{"formula": "huntite-type NdFe3B4O12", "case": "(11-23)-oriented surface, outermost layer O, subsurface 2 O, O and Nd, from the bulk band edges", "xc": "r2SCAN+U", "remark": "4f levels left out", "surface ionization energy [eV]": 6.95}
{"formula": "NaFrH2", "sg": "P4/nmm, No. 129", "case": "(100)-oriented surface, film thickness 18.0 Å", "xc": "MS-PBEl", "surface ionization energy [eV]": 3.71}
{"formula": "CrInO4F", "sg": "C2/m, No. 12", "case": "(001)-oriented surface, outermost layer O, subsurface Cr, from the bulk band edges", "xc": "DFT-r2SCAN", "surface ionization energy [eV]": 9.04}